Formula & Space group & Theory & Result \\
\hline
orthorhombic RaUO$_{3}$ & #74 & r2SCAN+U & E$_{hull}$ 0.0 meV/atom; ρ 9.47 g/cm^3 \\
tetragonal Sr$_{2}$CoO$_{2}$Cl$_{2}$ & #139 & r2SCAN+U & E$_{hull}$ 0.0 meV/atom; ρ 4.47 g/cm^3 \\
orthorhombic CaFeCmO$_{4}$ & #36 & r2SCAN+U & E$_{hull}$ 51 meV/atom; ρ 7.57 g/cm^3; total moment μ$_{tot}$ 0.00 μB per formula unit; DFT+SOC formation energy -2.821 eV atom⁻¹ \\
orthorhombic K$_{2}$BaCdBiSb & #26 & r2SCAN+rVV10 & E$_{hull}$ 0.0 meV/atom; crystal binding energy relative to isolated atoms 2.55 eV atom⁻¹; ρ 5.06 g/cm^3; DFT+SOC formation energy -0.753 eV atom⁻¹ \\